First-principles data

We ran r2SCAN meta-GGA on Y2ScIr2 (C2/m, no. 12) and found that its average interband ε₂ between 800 and 2500 nm is 36. We ran r2SCAN meta-GGA on Zr4InSnC2 (P-6m2, no. 187) and found that its average interband ε₂ between 800 and 2500 nm is 28. When Ba2Rh3Ir2B4 (Fmmm) is calculated with r2SCAN meta-GGA, the average interband ε₂ between 800 and 2500 nm is 21. When ordered BaMg2Ge0.5Si1.5 (P-4m2, no. 115) is calculated with r2SCAN meta-GGA, the average interband ε₂ between 800 and 2500 nm is 8.6. When Ti3Pt4 (R-3, no. 148) is calculated with r2SCAN meta-GGA, the average interband ε₂ between 800 and 2500 nm is 45. When La4SnAs2Te (P2/m, no. 10) is calculated with r2SCAN+rVV10, the average interband ε₂ between 800 and 2500 nm is 15. We ran r2SCAN+rVV10 on Mg4In3Bi4 (Immm) and found that its average interband ε₂ between 800 and 2500 nm is 37. We ran r2SCAN meta-GGA on TiCo5 (Cmmm) and found that its average interband ε₂ between 800 and 2500 nm is 46. We ran r2SCAN+rVV10 on HgGeSe (P2_1/m, no. 11) and found that its average interband ε₂ between 800 and 2500 nm is 20. When LaMgAuGe2 (I-4m2, no. 119) is calculated with r2SCAN meta-GGA, the average interband ε₂ between 800 and 2500 nm is 22. When Pd7Cu4Zn (P-3m1, no. 164) is calculated with r2SCAN meta-GGA, the average interband ε₂ between 800 and 2500 nm is 44. We ran r2SCAN meta-GGA on Y3Pd2AgIn3 (P-62m, no. 189) and found that its average interband ε₂ between 800 and 2500 nm is 27. We ran r2SCAN+rVV10 on La5GaTe4 (I4/m, no. 87) and found that its average interband ε₂ between 800 and 2500 nm is 12. We ran r2SCAN meta-GGA on RuRh8 (I4/mmm, no. 139) and found that its average interband ε₂ between 800 and 2500 nm is 88. We ran r2SCAN meta-GGA on Nb3Se4 (P6_3/m, no. 176) and found that its average interband ε₂ between 800 and 2500 nm is 7.8. When Ba2Zn2Bi3 (Cmcm) is calculated with r2SCAN+rVV10, the average interband ε₂ between 800 and 2500 nm is 15. We ran r2SCAN meta-GGA on MgPd7As2 (I4/mmm, no. 139) and found that its average interband ε₂ between 800 and 2500 nm is 37. When Y3Mg8 (R-3m, no. 166) is calculated with r2SCAN meta-GGA, the average interband ε₂ between 800 and 2500 nm is 35. We ran r2SCAN meta-GGA on Pt2CoAl (I4/mmm, no. 139) and found that its average interband ε₂ between 800 and 2500 nm is 23. When Cu5Au (Amm2, no. 38) is calculated with r2SCAN meta-GGA, the average interband ε₂ between 800 and 2500 nm is 14. We ran r2SCAN meta-GGA on Zr2Pd3Au (P4mm, no. 99) and found that its average interband ε₂ between 800 and 2500 nm is 19. When ZrTaC (Pmmn) is calculated with r2SCAN meta-GGA, the average interband ε₂ between 800 and 2500 nm is 26. We ran r2SCAN meta-GGA on MgZnSn (P6_3mc, no. 186) and found that its average interband ε₂ between 800 and 2500 nm is 19. When NbPd12Zn3 (P4/mmm, no. 123) is calculated with r2SCAN meta-GGA, the average interband ε₂ between 800 and 2500 nm is 51. We ran r2SCAN meta-GGA on PtSbAs (P2_1/c, no. 14) and found that its average interband ε₂ between 800 and 2500 nm is 11. When Y4Mg3Cu (P4/mmm, no. 123) is calculated with r2SCAN meta-GGA, the average interband ε₂ between 800 and 2500 nm is 27. When BaSnSb (P4/nmm, no. 129) is calculated with r2SCAN+rVV10, the average interband ε₂ between 800 and 2500 nm is 5.3. We ran r2SCAN meta-GGA on BaCu2SbAs (P4/nmm, no. 129) and found that its average interband ε₂ between 800 and 2500 nm is 19. When Sc6SnTe5 (C2/m, no. 12) is calculated with r2SCAN+rVV10, the average interband ε₂ between 800 and 2500 nm is 5.2. When TaRuCu2 (I4/mmm, no. 139) is calculated with r2SCAN meta-GGA, the average interband ε₂ between 800 and 2500 nm is 25. We ran r2SCAN meta-GGA on FeRhPt2 (P4/mmm, no. 123) and found that its average interband ε₂ between 800 and 2500 nm is 47. We ran r2SCAN meta-GGA on ScPtAlSi (Cmc2_1, no. 36) and found that its average interband ε₂ between 800 and 2500 nm is 22.